r²SCAN+rVV10 predicts that Zn3O2Se in P21 has an enthalpy of formation of -1.3 eV atom⁻¹.

r²SCAN+U+rVV10 predicts that VF₄ (vanadium(IV) fluoride) in Pmna has an energy barrier for interlayer sliding of 3.06 meV/Å² and a sliding energy barrier (higher value if there are two interlayer gaps) of 3.06 meV/Å².

GW (G₀W₀@r²SCAN) predicts that Al₃PAsSb in C222 (uniaxial strain ∥ [010]: -3%) has a calculated smallest direct gap of 1.935 eV.

r²SCAN+U gives NaV₂O₄ in Pmmn a number of 3d electrons per vanadium atom in filled states of 3.0, a normalized first moment of the occupied V 3d projected density of states about the VBM of -3.61 eV, a number of 2p electrons per oxygen atom in filled states of 5.0 and a normalized first moment of the occupied O 2p projected density of states about the VBM of -4.62 eV.

r²SCAN with HSE06 band edges predicts that a Mn dopant on a Mg site in MgBeSe₂ in I4̄2d has an E(+/0) - E_VBM of 0.29 eV and an E_CBM - E(+/0) of 3.35 eV.

r²SCAN+SOC predicts that a (100)-oriented PtAg₂ surface in P2/m (film 20.8 angstroms in thickness) has a density of states within about 0.2 eV of the Fermi energy of 0.410 states/eV per atom.

r²SCAN+D4+SOC predicts that Cd₃In₃Bi₃SeS₂ in Cm has a density of states within about 0.4 eV of the Fermi energy of 0.060 states/eV per atom.

r²SCAN+rVV10 predicts that FrCmCl₄ in P1̄ has a u_rms(Fr) along a at 298 K of 0.201 angstrom, a r.m.s. amplitude of vibration of francium parallel to the b axis at 298 K of 0.156 angstrom, a u_rms of Fr along c at 298 K of 0.142 angstrom, a rms displacement at 298 K (Cm, a) of 0.137 Å, a rms displacement at 298 K (Cm, b) of 0.119 Å and a Cm c-axis RMS displacement at 298 K of 0.122 angstrom.

r2SCAN predicts that Sc₆SiAs₂S₃ in C2/m has a CIELAB lightness L* of 67, a CIELAB a* of 0.00, a CIELAB b* of 2 and a CIE 1976 a,b chroma of 2.

r2SCAN gives V₆ZnSn in I4₁/amd a density of 6.88 g/cm3, an energy above the convex hull of competing phases of 1 meV per atom and an E_coh of 4.19 eV atom⁻¹.

HSE06 predicts that CaN₆ in Fddd (remark: doubtful) has a hole effective mass m_h* harmonically averaged over directions of 3.747 mₑ.

r²SCAN+rVV10 gives monolayer BiOCl on NbN(100) an interfacial spacing of 2.779 angstrom, a work function Φ of the contact of 3.140 eV and a vacuum level shift on adding the 2D layer of 0.954 eV.

r²SCAN+rVV10 predicts that chalcopyrite MgGeSb₂ has a density of 4.55 g/cm3, an energy above the convex hull of competing phases of 94 meV per atom and an E_coh of 2.98 eV atom⁻¹.

r2SCAN gives Na3B3O5(OH)2 in Pnma an averaged Na self-IFC of 60 N/m, an averaged H self-IFC of 253 N/m, an averaged B self-IFC of 612 N/m and an averaged O self-IFC of 407 N/m.

r²SCAN+rVV10 gives Sr₃OSe₂ in C2/c an E_hull of 109 meV per atom, an E_coh of 4.84 eV atom⁻¹ and a density of 4.41 g/cm3.

r²SCAN with hybrid band edges gives 4H-SiC covered by amorphous La₂Sr₂O₅ (remark: a learned potential made the glass) a valence band offset (barrier for holes) of 1.51 eV.

HSE06 gives CaLaPt₂Si₄ in Amm2 an enthalpy of formation of -1.0 eV atom⁻¹.

r2SCAN gives CaAgAl₂ in R3̄m (remark: metallic, and in good metals electrons carry most of the heat) a K/μ of 1.58, a longitudinal acoustic velocity of 5.57 km/s, a shear sound velocity of 3.26 km/s, an average sound velocity of 3.62 km/s, a T_D of 396 K and a minimum phonon thermal conductivity of 0.91 W m⁻¹ K⁻¹.

r²SCAN+rVV10 and r²SCAN gives Mg₂TeS in I4̄2d a largest longitudinal component of the piezoelectric stress tensor in any direction of 0.27 C/m2, a maximum longitudinal piezoelectric strain coefficient of 5.5 pC/N, a largest piezoelectric shear constant d of 9.8 pC/N, a hydrostatic charge coefficient d_h (absolute value) of 0.0 pC/N, a largest longitudinal piezoelectric voltage constant of 85.3 mV m/N and a largest squared electromechanical coupling coefficient for thickness vibration of 1.4 %.

In the lab, unstrained LiNbO3 (R3c) shows a refractive index of 2.214 (single crystal, at 633 nm). HSE06+BSE predicts that ilmenite-type lithium metaniobate in R3̄ (sheared by +3% between the [11̄00] and [112̄0] axes) has a ground-state direct-exciton binding energy of 0.949 eV, a spectral position of the lowest-energy bright exciton of 4.599 eV and a refractive index n at 589 nm with electron-hole interaction of 2.198.

PET-MAD-S 1.6 (machine-learned potential) gives a (101̄0)-oriented La₃Rh₂AgIn₃ surface in P6̄2m (film 13.1 angstroms in thickness) an E_surf of 1.1 J/m2.

r²SCAN+rVV10 gives AgTe₂ in P6₃/mmc a CIELAB lightness L* of 73, a CIELAB a* of 6, a CIELAB b* of 30 and a CIE 1976 a,b chroma of 31.

r2SCAN predicts that Mg₃ZnGa₂ in Cmmm has a Mg–Ga nearest-neighbor distance of 2.91 angstrom and a Mg–Zn nearest-neighbor distance of 2.92 angstrom.

r2SCAN gives YZr₃Zn₈ in P3m1 an avg. Bader vol. (Y) of 15.8 Å3, an avg. Bader vol. (Zr) of 17.6 Å3 and an avg. Bader vol. (Zn) of 17.2 Å3.